First-principles data

Formula & Space group & Theory & Remark & Energy measured from that of the C222 ordering with an unlike-pair fraction of 100% [meV per atom] \\
\hline
Rb2Li2ZrS4 & C2 & HSE & doubtful: it includes the strain energy of another functional's geometry & 121.0 \\